Within hybrid DFT (HSE06), Al5GaSb5As [P1] is found to have a unit cell volume of 337.4 Å³ and a number of formula units Z of 1.
Y3Ru2Pb [P4/mmm] was studied in DFT (r2SCAN), where its cell volume (Z = 1) equals 135.7 Å³ and its volume per atom equals 22.61 Å³.
Within DFT (PBEsol), CoIrSc3Sn [I4/mmm] is found to have a conventional cell volume (24 atoms) of 426.9 Å³.
Ge3Sn4 [P-3m1] was studied in DFT (r2SCAN), where its cell volume (Z = 1) equals 173.1 Å³.